{"formula": "CaCN2(11-20) on top of AgInSe2(101)", "xc": "r²SCAN+rVV10", "work of separation [J/m^2]": 0.81, "shortest interfacial contact distance [angstrom]": 2.25, "interface dipole [eV]": -1.88}
{"formula": "Bi2RuO7", "sg": "P21", "xc": "r²SCAN+rVV10", "net spin moment [μB per atom]": 0.00}
{"formula": "Li2B2S5", "sg": "No. 63", "xc": "r2SCAN", "c-axis hole effective mass [m₀]": 0.81, "hole effective mass along the a axis [m₀]": 7.9, "effective mass of holes in the b direction [m₀]": 23}
{"formula": "InSb3S6", "sg": "No. 36", "case": "two-dimensional structure, 2 monolayers", "xc": "rVV10", "cleavage energy [J/m^2]": 0.54}
{"formula": "Sc2V3O8", "sg": "No. 2", "xc": "r²SCAN+U", "shear modulus of elasticity [GPa]": 76, "modulus of elasticity in tension [GPa]": 202}
{"formula": "Ba2VSe4", "sg": "P21/m", "xc": "r²SCAN+rVV10", "magnetisation μ0M [T]": 0.055}
{"formula": "β-AgVO3", "sg": "Cm", "xc": "r2SCAN", "mean on-site interatomic force constant (IFC) for Ag [N/m]": 61, "mean on-site interatomic force constant (IFC) for V [N/m]": 563, "mean on-site interatomic force constant (IFC) for O [N/m]": 221}
{"formula": "Rb3In(IO3)6", "sg": "P-1", "xc": "r2SCAN", "average volume per atom [A^3/atom]": 17.5}
{"formula": "Ag2ZnGeS4", "sg": "No. 31", "case": "negative charge carriers (e⁻)", "xc": "HSE06+SOC", "peak thermoelectric power factor per relaxation time at 900 K for a thermopower magnitude of 100 μV/K or more [×10¹⁰ W/(m K² s)]": 8.8}
{"formula": "LiAc2SbO6", "sg": "No. 12", "case": "121Sb Mössbauer spectrum", "xc": "r2SCAN", "Sb isomer shift δ (vs. InSb) [mm/s]": 8.14, "Sb quadrupole coupling constant [mm/s]": 0.33, "electric field gradient Vzz at Sb [×10²¹ V/m²]": -0.75, "η of the EFG at Sb": 0.45}
{"formula": "C11H10ClNO3", "sg": "No. 4", "xc": "HSE06", "computed Eg (direct) [eV]": 3.68, "computed Eg (with SOC) [eV]": 3.68}
{"formula": "PtS2", "sg": "R-3m", "case": "As on S's site, in the growth that favours it most", "xc": "r²SCAN+rVV10 with HSE06 band edges", "defect formation energy at mid-gap [eV]": 1.15}
{"formula": "Gd4Zr3O12", "sg": "P1", "xc": "r²SCAN and HSE06", "largest thickness-shear coupling k² [%]": 2.6, "maximum effective transverse piezoelectric coefficient e31,f [C m⁻²]": 0.80, "maximum energy harvesting figure of merit [GPa]": 3.1}
{"formula": "Na3Sn2ClF6", "sg": "No. 167", "xc": "r2SCAN", "square root of the c-axis mean-square displacement (MSD) of F at 298 K [angstrom]": 0.165, "root-mean-square displacement of fluorine perpendicular to the c axis at 298 K [angstrom]": 0.144}
{"formula": "Ta(110) on top of BaPdS2(110)", "xc": "r²SCAN+rVV10", "remark": "this method failed a lab check: work of separation", "work of separation [J/m^2]": 2.84}
{"formula": "Ba3BiO3Cl3", "sg": "No. 62", "xc": "r²SCAN+rVV10 and r²SCAN", "αh": 17.9, "average LO phonon energy [meV]": 34}
{"formula": "Cd2SnSiAs4", "sg": "No. 82", "case": "P_Si defect, under the most favorable growth conditions for the defect", "xc": "r²SCAN+rVV10 with HSE06 band edges", "formation energy in the +1 charge state with the Fermi level at the valence band maximum [eV]": 0.33, "formation energy in the 0 charge state with the Fermi level at the valence band maximum [eV]": 1.24, "formation energy in the -1 charge state with the Fermi level at the valence band maximum [eV]": 2.57}
{"formula": "Au4InSb", "sg": "No. 13", "xc": "r2SCAN", "C_abs/V of a small sphere in water (400–700 nm) [μm²/μm³]": 17, "C_abs/V of a small sphere in water (700–1350 nm) [μm²/μm³]": 2.8}
{"formula": "ScGeSbO6", "sg": "No. 102", "case": "H_i defect", "xc": "r²SCAN with HSE06 band edges", "remark": "further charges may be stable", "unpaired-spin count for q = +1": 0.00, "unpaired-spin count for q = 0": 1}
{"formula": "Sc2InGa3N6", "sg": "P-3m1", "xc": "PBEsol", "lowest optical phonon frequency at Γ (imaginary shown as negative) [1/cm]": 70.86, "mean electronic dielectric constant ε∞": 9.207, "isotropic average of the lattice thermal conductivity tensor at room temperature [W/m·K]": 6.205, "lattice contribution to the thermal conductivity normal to the c axis at room temperature [W/m·K]": 6.769, "lattice thermal conductivity in the c direction at room temperature [W/m·K]": 5.079, "orientation-averaged phonon thermal conductivity at room temperature for isotopically pure material [W/m·K]": 6.226}
{"formula": "InGaZnO4", "sg": "No. 10", "case": "Ga_Zn–Sn_Ga pair, ordered alloy phase", "xc": "HSE06", "complex binding energy for (Ga_Zn–Sn_Ga)^{••} formed from Ga_Zn^{•} + Sn_Ga^{•} (positive if bound) [eV]": -0.37}
{"formula": "Cu2ZnMnS4", "sg": "I-42m", "xc": "r2SCAN", "density of states at the Fermi energy [per eV per atom]": 0.34}
{"formula": "ScFeIrRh", "sg": "No. 216", "xc": "r2SCAN", "density of states N(E) averaged over approximately EF ± 0.2 eV [states/eV per atom]": 0.476, "average vF [10⁵ m/s]": 2.999, "spin polarization around the Fermi energy [%]": -53.12, "G_VRH [GPa]": 79.28, "aggregate Young's modulus Y (VRH) [GPa]": 208.6, "c11 [GPa]": 274.3}
{"formula": "CuGa2Al6", "sg": "Immm", "xc": "r2SCAN", "electric field gradient Vzz at Cu [×10²¹ V/m²]": 0.38, "η of the EFG at Cu": 0.44, "Cu quadrupolar coupling constant CQ (absolute value) [MHz]": 2.03, "highest Cu NQR frequency [MHz]": 1.05, "electric field gradient Vzz at Ga [×10²¹ V/m²]": 0.24, "η of the EFG at Ga": 0.98}
{"formula": "CuV2Se2S2", "sg": "No. 216", "xc": "r²SCAN+SOC", "orbital moment of V for a-axis magnetisation [Bohr magnetons]": -0.009}
{"formula": "CaRuNiGa2(100) surface", "sg": "No. 119", "case": "slab thickness = 6.2 Å", "xc": "MACE-MPA-0 (machine-learned potential)", "surface formation energy [J/m^2]": 1.26}
{"formula": "Bi4V2O11", "sg": "P21/c", "xc": "r2SCAN", "K0 [GPa]": 49}
{"formula": "Tl2CuAuSe4", "sg": "I-4", "xc": "r²SCAN+rVV10", "C_abs/V of a small sphere in water (400–700 nm) [μm²/μm³]": 17, "C_abs/V of a small sphere in water (700–1350 nm) [μm²/μm³]": 7.5}
{"formula": "C6H8N4O2", "sg": "No. 14", "xc": "r²SCAN+rVV10", "bulk/shear modulus ratio": 1.58, "longitudinal sound velocity [km s⁻¹]": 5.45, "transverse elastic wave velocity vt [km s⁻¹]": 3.19, "mean acoustic wave velocity [km s⁻¹]": 3.54, "Debye temperature TD [K]": 533, "minimal lattice thermal conductivity (k_min) [W/m·K]": 1.7}
{"formula": "CuAu2InO6", "sg": "No. 15", "case": "negative charge carriers (e⁻)", "xc": "HSE06+SOC", "thermopower S with 1e+18 carriers/cm³ at 600 K [μV/K]": -710, "thermopower S with 1e+19 carriers/cm³ at 600 K [μV/K]": -512, "thermopower S with 1e+20 carriers/cm³ at 600 K [μV/K]": -314, "thermopower S with 1e+21 carriers/cm³ at 600 K [μV/K]": -121}
{"formula": "Ba2Ni2Al", "sg": "C2/c", "xc": "r2SCAN", "computed Eg [eV]": 0.00}
{"formula": "LaZr2Ir2", "sg": "No. 139", "xc": "PET-OMAD-S (machine-learned potential)", "lowest optical phonon frequency at Γ (imaginary shown as negative) [1/cm]": 51.68}